First-principles data

Within HSE06, Li2BeCl4 (Pnma) is found to have a computed E_g of 7.82 eV. Within HSE06, Tl2Au4S3 (Pmmn) is found to have a computed min. direct gap of 1.68 eV, a computed E_gap with SO coupling of 1.40 eV and a computed direct band gap with SOC of 1.40 eV. Experiment gives Tl2Au4S3 (phase not stated) a band gap of 1.63 eV (direct). Within r2SCAN with HSE06 band edges, interstitial O in wolframite-type ScTaO4 (P2/c) (in the growth that favours it most) is found to have a formation energy (charge +2, Fermi level at VBM) of 0.99 eV, a formation energy (charge +1, Fermi level at VBM) of 1.78 eV, a formation energy (charge 0, Fermi level at VBM) of 2.91 eV, a formation energy (charge -1, Fermi level at VBM) of 5.88 eV and a formation energy (charge -2, Fermi level at VBM) of 8.06 eV. Within r²SCAN, CrFe2GaC (P4/mmm) is found to have an on-site magnetic moment m_Cr of 0.64 μ_B and an on-site magnetic moment m_C of -0.04 μ_B. Within r²SCAN, Ti2Nb2CN3 (Imm2) is found to have a mean atomic volume of 10.3 Å³ per atom. Within r²SCAN, CaIrZnGe2 (I-4m2) is found to have a NN Ir–Ge separation of 2.50 Å, a NN Zn–Ge separation of 2.50 Å and a NN Ca–Ge separation of 3.17 Å. Within r²SCAN, Ca2MnWN4 (Pmn21) (remark: without LO-TO splitting) is found to have a top zone-centre optical mode of 885 cm-1. Within r²SCAN, TiPt6Zn5 (C2/m) is found to have a mean atomic volume of 14.4 Å³ per atom. Within r²SCAN, the (001) surface of U3Ni4Si4 (Immm) (top layer U, then Si) is found to have a workfunction of 2.53 eV. Within r2SCAN+rVV10, La2Sb (I4/mmm) is found to have a magnetic moment per atom of 0.00 Bohr magnetons per atom. A neutral He interstitial in Si (P21/m) (36-atom cell, from the pure elements) was studied in optPBE-vdW (remark: doubtful: it includes the strain energy of another functional's geometry), where its E_form equals 0.23 eV. Within r2SCAN+U shifted to the HSE06 gap, Zr15VO32 (P1) is found to have a photon energy at which the direct absorption coefficient reaches 1 μm⁻¹ of 3.37 eV, a computed energy difference ΔE (absorption onset minus band gap) of 0.04 eV, a photon energy at which the direct absorption coefficient reaches 10 μm⁻¹ of 6.20 eV, a direct-transition absorption coefficient α(589 nm) of 0.00 per μm and a theoretical maximum power conversion efficiency of a 0.5 μm thick solar cell from direct absorption of 0.6 %.